DFT results

| compound | symmetry | method | maximum thickness-shear electromechanical coupling coefficient k² [%] | maximum clamped-film piezoelectric constant e31,f [C/m²] | maximum energy harvesting figure of merit [GPa] |
|---|---|---|---|---|---|
| triclinic MnO₂₄P₆Sb₃ | P1 | r2SCAN+U and HSE06 | 1.4 | 0.31 | 1.6 |
| monoclinic aluminum selenide Al₂Se₃ | Cc | r2SCAN+rVV10 and r2SCAN | 1.0 | 0.16 | 0.37 |